Calculated properties

BEEF-vdW gives a neutral missing oxygen atom (v_{O}) (site 1 of 3) in RhPO5 (C2/c, no. 15) (28-atom cell, μi = μi(pure element)) (remark: doubtful: it includes the strain energy of another functional's geometry) a defect formation energy of 0.48 eV.
r2SCAN meta-GGA predicts that a neutral Mg vacancy in Ba3MgIr2O9 (P63/mmc) (Mg-rich) (remark: Another defect let the crystal relax to a form that is 5 meV per atom lower, so the crystal may be unstable, though in a metal so small a gain may come from the sampling of k-points) has a defect formation energy of 6.33 eV.
DFT (PBEsol) gives a neutral Ni vacancy in Fe5Pt2Ni (Pbam) (32-atom cell, from the pure elements) a defect formation energy of 1.96 eV.
r2SCAN meta-GGA predicts that a neutral As vacancy in Ba2Cr3As2O2 (I4/mmm) (As-rich) has a defect formation energy of 2.94 eV.
r2SCAN meta-GGA gives a neutral Nb vacancy in C14 Laves phase NbFe2 (P63/mmc) (Nb-rich) a defect formation energy of 3.28 eV.
r2SCAN meta-GGA predicts that a neutral missing zirconium atom (v_{Zr}) in ZrSi2 (Pnma, no. 62) (Zr-rich conditions) has a defect formation energy of 4.82 eV.
r²SCAN+D3(BJ) gives a neutral missing sodium atom (v_{Na}) (site 2 of 2) in Na2BiInSe4 (P2/m, no. 10) (32-atom cell, μi = μi(pure element)) a defect formation energy of 3.15 eV.
MACE-MPA-0 (machine-learned potential) predicts that a neutral missing selenium atom (v_{Se}) (next to 1 Hf and 2 Zr) in Hf3ZrS4Se4 (P2/m, no. 10) (24-atom cell, μi = μi(pure element)) (remark: doubtful: it includes the strain energy of another functional's geometry) has a defect formation energy of 2.62 eV.
rMS-RPBEl predicts that a neutral indium antisite on the sodium site (In_{Na}) in KNaIn2I4 (P2/m, no. 10) (32-atom cell, μi = μi(pure element)) (remark: doubtful: it includes the strain energy of another functional's geometry) has a defect formation energy of 1.85 eV.
AM05 gives a neutral missing zinc atom (v_{Zn}) (site 1 of 2) in MgZn6O7 (R3, no. 146) (28-atom cell, μi = μi(pure element)) (remark: doubtful: it includes the strain energy of another functional's geometry) a defect formation energy of 5.54 eV.
SevenNet-0 (machine-learned potential) predicts that a neutral missing bismuth atom (v_{Bi}) (11-fold site) in Mg8Pt2Bi3 (Cmmm, no. 65) (26-atom cell, μi = μi(pure element)) has a defect formation energy of 0.81 eV.
r2SCAN meta-GGA gives a neutral missing magnesium atom (v_{Mg}) in GdMgAg (P-62m, no. 189) (Mg-rich conditions) (remark: ends as Ag on Mg's site beside a vacancy of Ag) a defect formation energy of 1.27 eV.
r2SCAN meta-GGA gives a neutral Cu vacancy in BaCu2Te2 (Pnma) (Cu-rich) a defect formation energy of -0.34 eV.
r²SCAN+SOC gives a neutral interstitial hydrogen atom (H_{i}) in La2Ir4Sn3Ge (P-4m2, no. 115) (30-atom cell, μi = μi(pure element)) (remark: doubtful: it includes the strain energy of another functional's geometry) a defect formation energy of -0.08 eV.
HSE06 hybrid DFT predicts that a neutral interstitial oxygen atom (O_{i}) in WCr3 (Fm-3m, no. 225) (W-rich environment, 32 atoms per supercell) (remark: doubtful: it includes the strain energy of another functional's geometry) has a defect formation energy of -0.44 eV.
HSE06 hybrid DFT predicts that a neutral missing gold atom (v_{Au}) (site 2 of 2) in PdAu2In (I-4m2, no. 119) (32-atom cell, μi = μi(pure element)) (remark: doubtful: it includes the strain energy of another functional's geometry) has a defect formation energy of 0.45 eV.
r²SCAN+rVV10 gives a neutral missing arsenic atom (v_{As}) in luzonite-type InGa3As4 (As-rich conditions) a defect formation energy of 3.11 eV.
r2SCAN meta-GGA gives a neutral Fe vacancy in Fe4CoGa2 (R-3m) (site 6c at 0 0 0.43, Fe-rich) a defect formation energy of 0.77 eV.
DFT (PBEsol) predicts that a neutral missing carbon atom (v_{C}) (site 2 of 2) in Nb2CN (P3m1, no. 156) (32-atom cell, μi = μi(pure element)) has a defect formation energy of 1.18 eV.
rVV10 predicts that a neutral missing selenium atom (v_{Se}) (site 6 of 9) in HfPt4Se9Te (P3m1, no. 156) (45-atom cell, μi = μi(pure element)) has a defect formation energy of 1.73 eV.